Within HSE06+D3, Cd2ZnSe2S (Cmc2_1, No. 36) is found to have a cell volume of 589.9 Å³ and a number of atoms in the cell of 24.
trigonal Se was studied in r2SCAN (remark: doubtful: it relaxed to a cell whose proportions differ from the given one's by over 8%), where its unit cell volume equals 87.05 Å³, its number of atoms in the cell equals 3 and its volume per atom equals 29.02 Å³.
Within PET-OMAD-S (machine-learned potential), RhTe2 (Pnnm, No. 58) is found to have a cell volume of 141.5 Å³ and a number of atoms in the cell of 6.
Within PET-OMat-S (machine-learned potential), Ni2CuSn (Fm-3m) is found to have a unit cell volume (Z = 4) of 212.8 Å³.
Within rev-vdW-DF2, NbW2MoSe8 (Imm2) is found to have a unit cell volume (24 atoms) of 499.8 Å³ and a volume per atom of 20.83 Å³.
Within LDA, Sc2TiN2 (Immm, No. 71) is found to have a volume of the unit cell (10 atoms) of 123.7 Å³.
Within MS-B86bl, Ta4GaGe (I422) is found to have a unit cell volume of 199.4 Å³, a number of atoms in the cell of 12 and a volume per atom of 16.61 Å³.
Within PBEsol, SrCaTiSnO6 (Pmmm, No. 47) is found to have a volume of the conventional unit cell (10 atoms) of 123.8 Å³.
Within r2SCAN+rVV10, LiNdS2 (R-3m) is found to have a cell volume V (hexagonal axes, 12 atoms) of 262.1 Å³ and a volume per atom of 21.84 Å³.
Within r2SCAN, Sc2WMoC3 (Cm, No. 8) is found to have a unit cell volume (Z = 2) of 181.7 Å³.
SrAgPO4 (Cmcm) was studied in Hartree-Fock, where its unit cell volume (28 atoms) equals 417.8 Å³.
Mg2SnS4 (Fd-3m) was studied in r2SCAN, where its unit cell volume (Z = 8) equals 1184 Å³ and its volume per atom equals 21.14 Å³.
Within r2SCAN, Ta2Ru4NiPt (P4/mmm) is found to have a unit-cell volume of 114.3 Å³, a number of atoms in the cell of 8 and a volume per atom of 14.29 Å³.
Within PET-OMat-S+D3(BJ) (machine-learned potential), ordered Cs0.25K0.75H (I4/mmm, No. 139) is found to have a unit cell volume (16 atoms) of 393.8 Å³.
TiCuSb (I4/mmm, No. 139) was studied in PBEsol, where its conventional cell volume (Z = 4) equals 201.6 Å³.
Within PBEsol, LiHg2AlSe4 (I-4, No. 82) is found to have a conventional cell volume of 407.5 Å³ and a number of atoms in the cell of 16.